Simulation summary

Sr2Pt2In (Immm) / DFT-r2SCAN / mean Bader basin volume (Sr) 19.5 Å³ / mean Bader basin volume (Pt) 30.3 Å³ / mean Bader basin volume (In) 26.4 Å³
La3RhPt (P2_1/m) / DFT-r2SCAN / mean Bader basin volume (La) 27.0 Å³ / mean Bader basin volume (Rh) 29.9 Å³ / mean Bader basin volume (Pt) 36.3 Å³
TiMoC2 (R3m) / DFT-r2SCAN / mean Bader basin volume (Ti) 7.8 Å³ / mean Bader basin volume (Mo) 11.3 Å³ / mean Bader basin volume (C) 11.0 Å³
Rb2CaPuO6 (Fm-3m) / DFT-r2SCAN / mean Bader basin volume (Rb) 22.9 Å³ / mean Bader basin volume (Ca) 12.0 Å³ / mean Bader basin volume (Pu) 12.2 Å³ / mean Bader basin volume (O) 15.2 Å³
CaIn2F8 (C2/m) / DFT-r2SCAN / mean Bader basin volume (Ca) 11.7 Å³ / mean Bader basin volume (In) 11.8 Å³ / mean Bader basin volume (F) 15.1 Å³
Pd6Cu5Te (Immm) / DFT-r2SCAN / mean Bader basin volume (Pd) 15.8 Å³ / mean Bader basin volume (Cu) 11.3 Å³ / mean Bader basin volume (Te) 17.9 Å³
C10H4Cl5NO2S (P-1) / r2SCAN+rVV10 / mean Bader basin volume (C) 9.8 Å³ / mean Bader basin volume (H) 6.7 Å³ / mean Bader basin volume (O) 15.9 Å³ / mean Bader basin volume (N) 7.1 Å³ / mean Bader basin volume (S) 21.9 Å³ / mean Bader basin volume (Cl) 29.2 Å³
Mo2AlGe3 (P1) / DFT-r2SCAN / mean Bader basin volume (Mo) 17.0 Å³ / mean Bader basin volume (Al) 7.5 Å³ / mean Bader basin volume (Ge) 16.1 Å³